First-principles data

With DFT (r2SCAN), we obtain for Nb3CP (Cmcm, No. 63) a bulk elastic modulus of 235 GPa.
With r²SCAN+rVV10, we obtain for MgHfBr6 (R-3, No. 148) a bulk elastic modulus of 29 GPa.
With PET-OMat-S (machine-learned potential), we obtain for MoZn12 (Im-3, No. 204) a bulk elastic modulus of 79 GPa.
With DFT (r2SCAN), we obtain for Ba2MgPt2 (Immm, No. 71) a bulk elastic modulus of 42 GPa.
With r²SCAN+rVV10, we obtain for tetraarsenic pentasulfide (As4S5) (P2_1/m, No. 11) a bulk elastic modulus of 14 GPa.
Calculations on SrZn2GaAl (I4mm, No. 107) with DFT (r2SCAN) yield a bulk elastic modulus of 59 GPa.
Calculations on PdZrTe2 (P3m1, No. 156) with r²SCAN+rVV10 yield a bulk elastic modulus of 39 GPa.
Calculations on K2AlGaSe4 (P1, No. 1) with PET-OMAD-S (machine-learned potential) yield a bulk elastic modulus of 16 GPa.
With DFT (r2SCAN), we obtain for Tc3Ge5 (Pnna, No. 52) a bulk elastic modulus of 185 GPa.
Calculations on Ni6In2N (P4/mmm, No. 123) with DFT (r2SCAN) yield a bulk elastic modulus of 178 GPa.
Calculations on TaWB (Cmcm) with DFT (r2SCAN) yield a bulk elastic modulus of 309 GPa.
Calculations on SrMg2Rh2 (I4/mmm, No. 139) with SevenNet-0 (machine-learned potential) yield a bulk elastic modulus of 82 GPa.
With MACE-MPA-0 (machine-learned potential), we obtain for Pt2Ni3B2 (C2/m, No. 12) a bulk elastic modulus of 226 GPa.
Calculations on Fe6SnGe (P-6m2) with DFT (r2SCAN) yield a bulk elastic modulus of 129 GPa.
Calculations on quadruple perovskite Cu3CdFe4O12 with r²SCAN+U yield a bulk elastic modulus of 204 GPa.
When GaS (P63/mmc) is measured, the bulk modulus is 37 GPa. With DFT (r2SCAN), we obtain for gallium(II) sulfide (GaS) (C2/m, No. 12) a bulk elastic modulus of 21 GPa.
With DFT (r2SCAN), we obtain for Nd2Zn5Pb (Cmcm, No. 63) a bulk elastic modulus of 74 GPa.
Calculations on CaAgSn2S4 (P2/m, No. 10) with DFT (r2SCAN) yield a bulk elastic modulus of 63 GPa.
With DFT (r2SCAN), we obtain for V2CrRh9 (P4/mmm, No. 123) (on the lattice of V2CrCo9) a bulk elastic modulus of 800 GPa.
Calculations on SrAgZn2Al (Imm2, No. 44) with DFT (r2SCAN) yield a bulk elastic modulus of 59 GPa.
Calculations on HfRh4Ag2Si (P4/mmm, No. 123) with DFT (PBEsol) yield a bulk elastic modulus of 212 GPa.
Calculations on VW2NbSi8 (P4/mmm) with DFT (PBEsol) yield a bulk elastic modulus of 207 GPa.
With DFT (PBEsol), we obtain for Ti3In3Al2 (P-62m, No. 189) a bulk elastic modulus of 100 GPa.
With DFT (PBEsol), we obtain for tetragonal LiYO2 (I4_1/amd, No. 141) a bulk elastic modulus of 106 GPa.